At the HSE06 level, the cesium chromium fluoride Cs<sub>2</sub>CrF<sub>4</sub> in P4/mmm shows a unit-cell volume of 179.8 Å³ and a number of atoms in the cell of 7.

According to r²SCAN, the Mo-Rh-Ni compound Mo<sub>2</sub>RhNi in I4/mmm has a unit-cell volume (8 atoms) of 110.0 Å³.

At the GGA-PBEsol level, Cd<sub>4</sub>Hg<sub>6</sub>Se<sub>4</sub>TeS<sub>5</sub> in Pm shows a unit-cell volume of 549.3 Å³ and a number of formula units Z of 1.

According to r2SCAN+rVV10, Zr2SnO6 in P42/mnm has a unit-cell volume (18 atoms) of 226.1 Å³ and a volume per atom of 12.56 Å³.